DFT results

RhTaO4 in Cmmm by DFT (r2SCAN) -> cohesive energy with spin-orbit coupling 6.17 eV/atom
orthorhombic YScTe6 in Pmmn by r2SCAN+rVV10, from the optical spectrum -> plasma energy of the free electrons 6.05 eV
tetragonal BeCd4Se5 in I-4 by DFT (PBEsol) (remark: without LO-TO splitting) -> top optical phonon 452 cm-1
orthorhombic Sr2Mg3Zn4 in Cmce by DFT (r2SCAN) -> mean Bader charge (Sr) 1.26 e, mean Bader charge (Mg) 1.19 e, mean Bader charge (Zn) -1.52 e
monoclinic Mn2O3F in C2 by hybrid DFT (HSE06) -> calculated band gap 0.52 eV
cubic Ni2MnSb in Pm-3m by DFT (r2SCAN) -> net moment 1.11 μB/atom; vs experimental value: Ni2MnSb (L21, Fm-3m): saturation moment per atom 0.88 μB (spontaneous magnetisation at 4.2 or 5 K)
orthorhombic ZrTiTa2Co2 in Cmmm, 1/1 superlattice by EAM (force field) -> volume 16.3 Å³/atom
monoclinic C14H2F10N2 in P2_1/c by r2SCAN+rVV10 -> energy of formation -0.59 eV/atom
vertical WS2/TiNBr heterostructure of monolayers by r2SCAN+rVV10 -> binding energy 13.7 meV/Å², spacing 3.49 Å, interface dipole 0.0413 eV
tetragonal Sc2HfIr3 in P4/mmm by DFT (r2SCAN) -> states at Fermi level with spin-orbit coupling 0.32 per eV per atom, cohesive energy with spin-orbit coupling 6.60 eV/atom
monoclinic Hf2GaAl6 in C2/m by DFT (r2SCAN) -> states at the Fermi level per eV per atom of its element (Hf 5d) 0.52, states at the Fermi level per eV per atom of its element (Ga 4s) 0.016, states at the Fermi level per eV per atom of its element (Ga 4p) 0.078, states at the Fermi level per eV per atom of its element (Al 3p) 0.16
monoclinic SrTa2O6 in C2/m by DFT (r2SCAN) -> strongest infrared line 525 cm-1, strongest infrared line's intensity 2171 km/mol, total infrared intensity 8639 km/mol, highest polar longitudinal frequency 887 cm-1
tetragonal Rb2PdI6 in I4/m, neutral V_{I} (5-fold site), periodic cell with 36 atoms by PBEsol+SOC -> net spin moment of the cell 0.938 μB, largest spin moment on one atom 0.271 μB, largest orbital moment on one atom, in size 0.009 μB
trigonal KBaMoF6 in P-31c by hybrid DFT (HSE06) -> sizes of the largest moments within atomic spheres (Mo) 1.74 μB
triclinic Sr2CrN3 in P-1, Si_{N}, 2i site at (0.31, 0.92, 0.49), under the growth conditions most favorable for the defect by r2SCAN with HSE06 band edges -> formation energy with Fermi level at valence band top (charge +1) 2.73 eV, formation energy with Fermi level at valence band top (charge 0) 3.31 eV, formation energy with Fermi level at valence band top (charge -1) 4.54 eV
tetragonal BaTiN2 in P4/nmm, free holes by r2SCAN + spin-orbit coupling (remark: The undoped crystal's own electrons and holes change the coefficient by 10 μV/K or more up to 10¹⁸ per cm³ at 900 K, and the second set's often at heavier doping and lower temperature too. Those values hang on the gap, and on giving electrons and holes the same relaxation time. r2SCAN usually makes a gap too narrow. HSE06 gives these bands a gap of 1.74 eV) -> Seebeck coefficient at 300 K (doping 1e+18 per cm³) 671 μV/K, Seebeck coefficient at 300 K (doping 1e+19 per cm³) 473 μV/K, Seebeck coefficient at 300 K (doping 1e+20 per cm³) 275 μV/K, Seebeck coefficient at 300 K (doping 1e+21 per cm³) 87 μV/K
TlInP2Se6 in P-1 by r2SCAN0 -> energy of formation -0.43 eV/atom
cubic MnTi4Se8 in F-43m by DFT (r2SCAN) -> energy of formation -1.25 eV/atom
LiTiO2 in Fddd by r2SCAN+U -> volume 9.1 Å³/atom
tetragonal LaMgCuGe2 in I-4m2 by DFT (r2SCAN) -> electrons per atom (filled shells, Ge 4s) 1.4, band centre from the Fermi level (filled shells, Ge 4s) -9.10 eV, electrons per atom (filled shells, Ge 4p) 3.4, band centre from the Fermi level (filled shells, Ge 4p) -3.07 eV
monoclinic Tl2PbGe2S6 in C2/c by r2SCAN+rVV10 -> electrons per atom (filled shells, Tl 6s) 1.9, band centre from the valence band top (filled shells, Tl 6s) -4.00 eV, electrons per atom (filled shells, Tl 6p) 0.9, electrons per atom (filled shells, Pb 6s) 2.0, band centre from the valence band top (filled shells, Pb 6s) -6.59 eV, electrons per atom (filled shells, Pb 6p) 1.5
tetragonal LaRu2P2 in I4/mmm by DFT (r2SCAN) -> quadrupole coupling size (Ru) 39.4 MHz, highest NQR line (Ru) 11.8 MHz, field gradient Vzz (P) 0.57 ×10²¹ V/m², field gradient's asymmetry (P) 0.00
Li2GaBS4 in I-4 by r2SCAN+rVV10 -> energy of formation -1.05 eV/atom
orthorhombic BaLaNiTe3 in Cmcm by r2SCAN+rVV10 -> largest spin moment within a sphere 0.85 μB
rhombohedral Zr3Al4C6 in R-3m, electron carriers by r2SCAN + spin-orbit coupling (remark: The undoped crystal's own electrons and holes change the coefficient by 10 μV/K or more up to 10²¹ per cm³ at 300 K, up to 10²¹ at 600 K and up to 10²¹ at 900 K, and the second set's often at heavier doping and lower temperature too. Those values, of which some even have their sign reversed, hang on the overlap, and on giving electrons and holes the same relaxation time. r2SCAN can close a real gap. HSE06 gives these bands no gap) -> Seebeck coefficient at 900 K (doping 1e+18 per cm³) 4 μV/K, Seebeck coefficient at 900 K (doping 1e+19 per cm³) 4 μV/K, Seebeck coefficient at 900 K (doping 1e+21 per cm³) 0 μV/K
HgTa2O6 in Pnma by DFT (r2SCAN) -> shear modulus 52.8 GPa, Young's modulus 136 GPa
ZrHSeCl in R3m by r2SCAN+rVV10 -> mean electron mass 1.20 m_e
cubic La3Ga3Cr2O12 in Ia-3d by r2SCAN+U -> bulk modulus 162 GPa
tetragonal MnCrSnO6 in P4_2nm, temp. 300 K by r2SCAN+U -> lattice thermal conductivity 17 W/(m K), isotopically pure lattice thermal conductivity 18 W/(m K), lattice thermal conductivity in 100 nm grains 10 W/(m K), lattice thermal diffusivity 5.9 mm²/s, isochoric heat capacity 2.91 MJ/(m³ K), heat capacity weighted anharmonic linewidth percent of frequency 1.1
tetragonal RbKCu2F8 in I-4 by DFT (r2SCAN) -> quadrupole coupling size (K) 0.615 MHz, highest NQR line (K) 0.307 MHz
P2O5 in C2 by B3LYP -> calculated band gap 7.47 eV; vs experimental value: P2O5 (amorphous): optical gap 8.6 eV (UV absorption edge)
hexagonal AlHf3N2 in P6_3/mmc by DFT (r2SCAN) -> quadrupole coupling size (N) 0.143 MHz, highest NQR line (N) 0.107 MHz